Calculated properties

Within r2SCAN, harmonic, MgTiO2 (space group No. 194) is found to have an upper-to-lower edge frequency ratio of the lowest phonon band gap (r2SCAN, 1 if no gap) of 1, a zero-point vibrational energy (ZPVE) from the r2SCAN meta-GGA of 75.6 meV/atom and an entropy of lattice vibrations at 298 K at the r2SCAN level of 52.4 J/(mol K).
Within PBEsol+DMFT, CoAgAl5 (space group No. 160) (on the lattice of CoCuAl5) is found to have a Sommerfeld parameter γ of 12.607 mJ/(mol K²).
YIn3Se4 (space group No. 166) was studied in r2SCAN+rVV10, where its entropy of lattice vibrations at 50 K equals 72.0 J/(mol K), its entropy of lattice vibrations at 100 K equals 166.4 J/(mol K), its entropy of lattice vibrations at 200 K equals 290.4 J/(mol K), its entropy of lattice vibrations at 298 K equals 367.2 J/(mol K), its entropy of lattice vibrations at 600 K equals 504.8 J/(mol K) and its entropy of lattice vibrations at 1000 K equals 606.4 J/(mol K).
Within PET-OMAD-S (machine-learned potential), Nb3Bi (space group Pm-3n) is found to have a mean coefficient of linear thermal expansion at T = 300 K of 8.873 ×10⁻⁶ K⁻¹, a Gruneisen gamma at 300 K of 2.008, a heat capacity at 300 K under constant pressure of 97.00 J/(mol K) and an entropy at 298.15 K of 142.36 J/(mol K).
hexagonal Li3P (space group P63/mmc) was studied in r2SCAN+rVV10, quasi-harmonic to first order, at constant pressure, with the electrons' part, if any, where its r2SCAN-calculated heat capacity Cp at 300 K equals 84.8 J/(mol K).
Within r2SCAN meta-GGA, PtSi2 (space group No. 225) is found to have a mean coefficient of linear thermal expansion at T = 300 K of 8.335 ×10⁻⁶ K⁻¹, a Gruneisen gamma at 300 K of 1.827, a heat capacity at 300 K under constant pressure of 67.62 J/(mol K) and an entropy at 298.15 K of 79.65 J/(mol K).
TiPtGe (space group No. 187) was studied in PBEsol+DMFT, where its Sommerfeld parameter γ equals 4.335 mJ/(mol K²).
LaMg5Rh6 (space group Cmmm) was studied in r2SCAN meta-GGA, where its hull distance equals 21 meV/atom, its cohesive energy (E_coh) equals 4.26 eV/atom, its D(EF) equals 0.44 per eV per atom, its Sommerfeld constant without mass enhancement equals 12.6 mJ/(mol K²) and its density equals 7.61 g/cm³.
AgCd2GaSe2S2 (space group Pm) was studied in r2SCAN+rVV10, where its hull distance equals 114 meV/atom, its cohesive energy (E_coh) equals 3.11 eV/atom, its D(EF) equals 0.04 per eV per atom, its Sommerfeld constant without mass enhancement equals 0.80 mJ/(mol K²) and its density equals 5.18 g/cm³.
Within r2SCAN meta-GGA, Mg6Au5In (space group No. 71) is found to have a hull distance of 23 meV/atom, a cohesive energy (E_coh) of 3.01 eV/atom, a D(EF) of 0.29 per eV per atom, a Sommerfeld constant without mass enhancement of 8.3 mJ/(mol K²), a density of 9.49 g/cm³ and a formation energy per atom including spin-orbit coupling of -0.537 eV/atom.
Within r2SCAN meta-GGA, Sc2PO (space group R-3m) is found to have a hull distance of 210 meV/atom, a cohesive energy (E_coh) of 5.84 eV/atom, a D(EF) of 0.35 per eV per atom, a Sommerfeld constant without mass enhancement of 3.28 mJ/(mol K²) and a density of 3.88 g/cm³.
Cu2CdSnSe2S2 (space group Fmm2) was studied in r2SCAN meta-GGA, where its entropy of lattice vibrations at 50 K equals 46.4 J/(mol K), its entropy of lattice vibrations at 100 K equals 116.8 J/(mol K), its entropy of lattice vibrations at 200 K equals 224.8 J/(mol K), its entropy of lattice vibrations at 298 K equals 296.8 J/(mol K), its entropy of lattice vibrations at 600 K equals 432.0 J/(mol K) and its entropy of lattice vibrations at 1000 K equals 532.8 J/(mol K).
Within r2SCAN meta-GGA, TmCuSn (space group No. 194) (remark: 4f levels left out) is found to have a hull distance of 87 meV/atom, a D(EF) of 0.29 per eV per atom, a Sommerfeld constant without mass enhancement of 2.04 mJ/(mol K²), a density of 9.31 g/cm³ and a formation energy per atom including spin-orbit coupling of -0.590 eV/atom.
Within DFT (PBEsol), SrMg2As2 (space group C2/m) is found to have a mean coefficient of linear thermal expansion at T = 300 K of 13.36 ×10⁻⁶ K⁻¹, a Gruneisen gamma at 300 K of 1.292, a heat capacity at 300 K under constant pressure of 118.65 J/(mol K) and an entropy at 298.15 K of 163.60 J/(mol K).
Within r2SCAN meta-GGA, Ca4SeS3 (space group No. 13) is found to have an entropy of lattice vibrations at 50 K of 13.6 J/(mol K), an entropy of lattice vibrations at 100 K of 64.8 J/(mol K), an entropy of lattice vibrations at 200 K of 165.6 J/(mol K), an entropy of lattice vibrations at 298 K of 236.8 J/(mol K), an entropy of lattice vibrations at 600 K of 371.2 J/(mol K) and an entropy of lattice vibrations at 1000 K of 472.0 J/(mol K).
Within PBEsol+DMFT, PtNi3Si2 (space group No. 99) is found to have a Sommerfeld parameter γ of 2.766 mJ/(mol K²).